Simulation summary

Within HSE06, a hydrogen-for-oxygen substitution in non-crystalline O$_{0.7143}$Ta$_{0.2857}$ (site-averaged) (remark: this method missed its lab check; a learned potential made the glass) is found to have a vertical charge transition level above the VBM, charge 0 to +1 of 3.43 eV and an E$_{CBM}$ − ε$_{vert}$(0→+1) of 1.46 eV. Within HSE06, a europium-for-silicon substitution in non-crystalline N-Si (42.9 at.% Si, balance N) (site-averaged) (remark: this method missed its lab check in oxides; a learned potential made the glass) is found to have a vertical charge transition level above the VBM, charge 0 to -1 of 1.90 eV, an E$_{CBM}$ − ε$_{vert}$(0→-1) of 2.34 eV, a vertical charge transition level above the VBM, charge -1 to -2 of 3.86 eV, an E$_{CBM}$ − ε$_{vert}$(-1→-2) of 0.35 eV, a vertical charge transition level above the VBM, charge -2 to -1 of 2.33 eV and an E$_{CBM}$ − ε$_{vert}$(-2→-1) of 1.89 eV. Within HSE06, an oxygen interstitial in non-crystalline O$_{0.6}$In$_{0.4}$ (site-averaged) (remark: this method missed its lab check; a learned potential made the glass; only 2 of 6 sites gave a value) is found to have a vertical charge transition level above the VBM, charge 0 to +1 of -0.23 eV, an E$_{CBM}$ − ε$_{vert}$(0→+1) of 2.39 eV, a vertical charge transition level above the VBM, charge -1 to -2 of 3.29 eV and an E$_{CBM}$ − ε$_{vert}$(-1→-2) of -1.13 eV. An oxygen monovacancy in non-crystalline O$_{0.6364}$La$_{0.1818}$Hf$_{0.1818}$ (site-averaged) was studied in HSE06 (remark: this method missed its lab check; a learned potential made the glass; only 3 of 6 sites gave a value), where its vertical charge transition level above the VBM, charge -1 to -2 equals 5.45 eV and its E$_{CBM}$ − ε$_{vert}$(-1→-2) equals -0.13 eV. Within HSE06, an oxygen monovacancy in non-crystalline O$_{0.6667}$Si$_{0.3333}$ (site-averaged) (remark: this method missed its lab check; a learned potential made the glass; HSE06 spreads holes too much in silica) is found to have a vertical charge transition level above the VBM, charge -2 to -1 of 5.07 eV and an E$_{CBM}$ − ε$_{vert}$(-2→-1) of 2.43 eV. Within HSE06, Os on Hf's site in amorphous Hf2Si2O5N2 (mean over sites) (remark: this method missed its lab check in oxides; a learned potential made the glass) is found to have a vertical charge transition level above the VBM, charge 0 to -1 of 3.85 eV, an E$_{CBM}$ − ε$_{vert}$(0→-1) of 0.54 eV, a vertical charge transition level above the VBM, charge -1 to 0 of 1.15 eV, an E$_{CBM}$ − ε$_{vert}$(-1→0) of 3.23 eV, a vertical charge transition level above the VBM, charge -1 to -2 of 4.11 eV and an E$_{CBM}$ − ε$_{vert}$(-1→-2) of 0.28 eV. An oxygen monovacancy in non-crystalline O$_{0.6}$Al$_{0.4}$ (site-averaged) was studied in HSE06 (remark: this method missed its lab check; a learned potential made the glass; often inside a band), where its vertical charge transition level above the VBM, charge -1 to -2 equals 6.65 eV and its E$_{CBM}$ − ε$_{vert}$(-1→-2) equals -1.21 eV. A chlorine interstitial in non-crystalline Al$_{0.5}$N$_{0.5}$ (site-averaged) was studied in HSE06 (remark: this method missed its lab check in oxides; a learned potential made the glass; only 2 of 6 sites gave a value), where its vertical charge transition level above the VBM, charge +1 to 0 equals 3.62 eV and its E$_{CBM}$ − ε$_{vert}$(+1→0) equals -0.11 eV.